Simulation summary

- Y5ScAs6 in C2/m, #12: DFT-r2SCAN interband imaginary permittivity ε″ at 0.5 eV 1.2, interband imaginary permittivity ε″ at 0.75 eV 0.20, interband imaginary permittivity ε″ at 1 eV 4.4, interband imaginary permittivity ε″ at 1.25 eV 11, interband imaginary permittivity ε″ at 1.5 eV 14, interband imaginary permittivity ε″ at 2 eV 11
- CaTiIrAl in P-42m, #111: optB88-vdW (remark: doubtful: it includes the strain energy of another functional's geometry) enthalpy of formation -0.5 eV atom⁻¹
- AuPI3 in P-1, #2: r2SCAN+rVV10 theoretical Eg 0.5 eV
- Fm-3m TiN(100) on I-42d ZnGeP2(110): r2SCAN+rVV10 with HSE06 band edges (remark: this method failed a lab check: a barrier's change between two metals on one substrate) n-type Schottky barrier 1.44 eV, p-type Schottky barrier 0.425 eV
- AlSi2Te6 in C2/c, #15: r2SCAN+rVV10 worst-axis ρ0λ 504 ×10⁻¹⁶ Ω m²
- BaZn2Si2O7 in Cmcm, Zn on Ba's site, in the growth that favours it most: r2SCAN with HSE06 band edges energy of formation for net charge +1 with the electron chemical potential at the VBM 0.64 eV, energy of formation for net charge 0 with the electron chemical potential at the VBM 1.68 eV, energy of formation for net charge -1 with the electron chemical potential at the VBM 6.30 eV, energy of formation for net charge -2 with the electron chemical potential at the VBM 11.05 eV
- olivine-type Ca2GeO4: DFT-r2SCAN peak center of the strongest Raman line 732 cm-1, percentage of the total Raman spectral area in the strongest line 38, scattering efficiency per unit path length and solid angle of the strongest Raman peak 72 ×10⁻⁹ per cm per sr, total Raman scattering efficiency S 190 ×10⁻⁹ per cm per sr, isotropic average of the electronic dielectric tensor 3.00
- La4GaSnO in Cmcm, #63: DFT-r2SCAN interband imaginary permittivity ε″ at 3 eV 9.2, interband imaginary permittivity ε″ at 5 eV 6.4
- Li4(O2)9 in P2_1/c, #14: DFT-HSE06 theoretical minimum vertical gap between the valence and conduction bands 1.05 eV
- C17H15ClO3S in P-1, #2: r2SCAN+rVV10 enthalpy of formation -0.2 eV atom⁻¹
- Ra2LuPaO6 in Fm-3m, #225: r2SCAN shifted to the HSE06 gap direct-transition absorption onset at α = 10 × 10⁴ cm⁻¹ 6.27 eV, direct optical absorption coefficient α at λ = 589 nm 0.00 per μm, ideal solar cell efficiency for a 0.5 μm thick absorber with direct absorption only 0.0 %
- Ag2ZnIn2 in C2/c, #15: DFT-r2SCAN In 5p orbital occupancy per atom 2.4, DOS-weighted average of E − EF over occupied In 5p states -3.52 eV
- a-ZrO2 with a largely disordered PtZr overlayer, with 7 O/nm² at the interface: DFT-r2SCAN (remark: a learned potential made the glass) Φm of the separated electrode 4.082 eV
- V2Pt9Zn in P4/mmm: DFT-r2SCAN (remark: metallic, and in good metals electrons carry most of the heat) Pugh ratio (K/G) 2.43, longitudinal speed of sound 4.63 km/s, shear wave velocity 2.39 km/s, average acoustic velocity 2.67 km/s, θD 324 K, minimum lattice thermal conductivity 0.87 W/(m·K)
- Ca(N3)2 in Fddd, #70: DFT-r2SCAN B0 52 GPa; vs lab value: bulk modulus 31 GPa
- Y2CoPdO6 in P2_1/c, #14: r2SCAN+U avg. Bader vol. (Y) 12.0 Å3, avg. Bader vol. (Co) 8.4 Å3, avg. Bader vol. (Pd) 10.8 Å3, avg. Bader vol. (O) 11.8 Å3